DFT results

B1 RbBr by PBE+D3 → calculated smallest valence-to-conduction band separation at the same k-point 4.33 eV [expt.: band gap 7.4 eV (rocksalt)]
Be2SnSiP4 (space group I-4) by DFT-HSE06 → calculated smallest valence-to-conduction band separation at the same k-point 1.89 eV, calculated SOC-corrected band gap 1.60 eV, density 3.31 g/cm³, ΔE vs. competing phases 23 meV/atom